Computed values

formula & space group & method & result \\
\hline
Sr2SnTe3Se & Ama2 & r²SCAN+rVV10 & cell volume (Z = 4) 987.9 Å³ \\
AgCu3O2 & #64 & LDA & cell volume (Z = 4) 318.1 Å³ \\
AgCdGaTe3 & #122 & r²SCAN+rVV10 & cell volume (48 atoms) 1519 Å³; volume per atom 31.65 Å³ \\
LaPd2Ga & R-3m & optB88-vdW & cell volume (hexagonal axes) 254.3 Å³; number of formula units Z 3 \\